Simulation summary

crystal	symmetry	case	theory	remark	result
Sn4PdNi2	R-3m, No. 166	-	r2SCAN meta-GGA	-	Pd quadrupolar coupling constant C_Q (absolute value) 147 MHz; max. NQR freq. (Pd) 44.0 MHz
cubic sodium selenoantimonate	-	-	r2SCAN+rVV10	-	E_hull 0.0 meV per atom; energy of cohesion 3.00 eV/atom; D_calc 4.11 g/cc; DFT+SOC formation energy -0.874 eV/atom
Au4YCa	Amm2, No. 38	-	r2SCAN meta-GGA	-	width of the energy range where the principal components of Re ε differ in sign 0.00 eV; interband ε_2 averaged over 800–2500 nm 27
AgBaSF	P4/nmm, No. 129	native fluorine interstitial	HSE06 hybrid DFT	further charges may be stable	(1-/0) acceptor level above the valence band 0.56 eV; (1-/0) acceptor level below the conduction band 1.96 eV
chromium(III) borate (CrBO3)	R-3c, No. 167	-	r2SCAN meta-GGA	-	magnetization M 0.0 μB/atom
VTaC	P31m, No. 157	-	DFT (PBEsol)	-	electronic DOS in a window of about ±0.2 eV centered on the Fermi energy 0.471 states/eV per atom; Hill shear modulus 140.9 GPa; VRH-averaged elastic modulus E 360.2 GPa; C11 457.8 GPa; C12 187.1 GPa; C13 171.3 GPa
In2AuSc	I4/mmm, No. 139	-	r2SCAN meta-GGA	-	volume-normalised absorption cross-section of a small spherical particle in water over 400–700 nm 16 μm²/μm³; volume-normalised absorption cross-section of a small spherical particle in water over 700–1350 nm 3.3 μm²/μm³
InTa2B	P6_3/mmc, No. 194	-	r2SCAN meta-GGA	-	ħω_p (intraband, unscreened) 3.48 eV; lowest-energy plasmon 19.18 eV; solar absorptance of an opaque sample 49 %; visible light transmission (VLT) through a 10 nm film 28 %; width of the energy range where the principal components of Re ε differ in sign 0.00 eV; interband ε_2 averaged over 800–2500 nm 29
BaAl2AuZn	I4mm	-	MS-B86bl	-	electronic DOS in a window of about ±0.2 eV centered on the Fermi energy 0.509 states/eV per atom
P63/mmc WSe2(0001) on P63/mmc MoSe2(0001)	-	-	r2SCAN+rVV10	-	work of separation W_sep 0.39 J/m^2; shortest nearest-neighbour distance across the interface 3.75 Å; interfacial dipole -0.10 eV
ScY3O6	Ia-3, No. 206	magnesium substitutional on scandium, under the most favorable growth conditions for the defect	r2SCAN with HSE06 band edges	-	defect formation energy of the +1 charge state for E_F at the valence band edge 1.69 eV; defect formation energy of the 0 charge state for E_F at the valence band edge 2.06 eV; defect formation energy of the -1 charge state for E_F at the valence band edge 3.08 eV
PuCoCsSe3	Cmcm, No. 63	-	HSE06 hybrid DFT	-	calculated E_gap 0.5 eV
spinel zinc cobaltite	-	-	G0W0@r2SCAN	-	calculated E_g^dir (G0W0, no excitonic effects) 2.51 eV
P63/mmc Hf(0001) on Fm-3m Be2C(111), fit 2	-	-	r2SCAN+rVV10	this method failed a lab check: work of separation	work of separation W_sep 1.88 J/m^2
VPuInCl6	P-31c, No. 163	-	r2SCAN+U	-	ΔH_f -1.8 eV/atom
bilayer Sr3Fe2O5Br2	-	-	r2SCAN+rVV10	this method failed a lab check: normal stiffness	interlayer normal stiffness 35.9 GPa/nm
PtNiO4	C2/m	-	rVV10	-	incompressibility 83 GPa
PbSrO2	P2_1/m, No. 11	-	r2SCAN+rVV10	-	E_hull 28 meV per atom; energy of cohesion 4.82 eV/atom; D_calc 7.05 g/cc; DFT+SOC formation energy -2.081 eV/atom
BiPbFr	Imm2, No. 44	-	r2SCAN+rVV10	-	mean Bader basin volume V_Bader of Fr 44.1 Å^3; mean Bader basin volume V_Bader of Pb 41.3 Å^3; mean Bader basin volume V_Bader of Bi 45.1 Å^3
SnNiPd	P4/nmm, No. 129	-	SOGGA	-	ΔH_f -0.4 eV/atom
Zr3Te(110)/Lu2O3(110) stack	-	-	r2SCAN+rVV10 with HSE06 band edges	this method failed a lab check: a barrier's change between two metals on one substrate	n-type Schottky barrier height 1.16 eV; p-type Schottky barrier height 4.56 eV
C2H8INS	P2_1/c, No. 14	-	r2SCAN+rVV10	-	H–N nearest-neighbor distance 1.03 Å; C–H nearest-neighbor distance 1.09 Å; H–S nearest-neighbor distance 1.36 Å; H–I nearest-neighbor distance 2.52 Å
SnNiF4	P-1, No. 2	-	r2SCAN+U	-	magnetization M 0.0 μB/atom
Au3Ir2	P2/m, No. 10	-	r2SCAN meta-GGA	-	calculated E_gap 0.0 eV
C12H18BrNO3	P2_1, No. 4	-	r2SCAN+rVV10	-	effective mass of holes in the b direction 2.2 m₀; effective mass of holes at 3° to the a-axis 8.1 m₀
Ga2BaSi2O8	C2/c, No. 15	-	r2SCAN meta-GGA	-	Fröhlich polaron constant α of conduction electrons 3.16; electron polaron stabilization energy 149 meV; electron polaron effective mass 0.91 m₀; Fröhlich coupling constant α for holes 19.0; averaged LO-phonon energy E_LO 45 meV
Al3PtIrNiZr3	P-6, No. 174	-	r2SCAN meta-GGA	-	imaginary dielectric function ε_2 (interband only) at 3 eV 15; imaginary dielectric function ε_2 (interband only) at 5 eV 11
NiGd3Si2	Pnma, No. 62	-	r2SCAN meta-GGA	-	nickel site moment -0.22 μB
β-Al0.5In0.25Ga1.25O3/β-Ga2O3 on β-Al0.5In0.25Ga1.25O3(010)	-	-	a dielectric-dependent hybrid + SOC	this method failed a lab check: barrier for holes	VBO (β-Al0.5In0.25Ga1.25O3 relative to β-Ga2O3) 0.092 eV
SnUNa2Cl8	P2/m, No. 10	-	r2SCAN+U	-	V_zz(Na) 0.70 ×10²¹ V/m²; electric field gradient asymmetry η at the sodium nucleus 0.39; Na quadrupolar coupling constant C_Q (absolute value) 1.77 MHz; max. NQR freq. (Na) 0.908 MHz; V_zz(Sn) -16.5 ×10²¹ V/m²; electric field gradient asymmetry η at the tin nucleus 0.21
NiCuAu	C2/m	-	HSE06 hybrid DFT	-	calculated E_gap 0.0 eV
SrSbO2Te	Cmcm, No. 63	-	r2SCAN meta-GGA	-	magnetization M 0.0 μB/atom